Simulation summary

1. Ga<sub>2</sub>MnSc<sub>3</sub> (#65): DFT-r2SCAN conventional cell volume 227.0 Å³, number of atoms in the cell 12
2. CoRh<sub>4</sub> (#12): DFT-r2SCAN (remark: doubtful) conventional cell volume 132.8 Å³, number of atoms in the cell 10
3. AlFe<sub>4</sub>Ge (#156): r2SCAN+rVV10 conventional cell volume 72.54 Å³, number of formula units Z 1, volume per atom 12.09 Å³
4. Pt2Pd (I4/mmm): DFT-r2SCAN conventional cell volume (6 atoms) 90.80 Å³
5. Zn<sub>3</sub>Cd<sub>2</sub>MgS<sub>6</sub> (#25): PET-OMAD-S+D3(BJ) (machine-learned potential) conventional cell volume (12 atoms) 250.5 Å³
6. ZrTi<sub>5</sub>WN<sub>7</sub> (#160): DFT-PBEsol conventional cell volume (hexagonal axes, Z = 3) 408.4 Å³
7. Ga<sub>2</sub>HgSe<sub>2</sub> (#12): DFT (LDA) conventional cell volume 249.9 Å³, number of formula units Z 2
8. Ta3MoIr8Co4 (Cm): MACE-MPA-0 (machine-learned potential) conventional cell volume (32 atoms) 450.9 Å³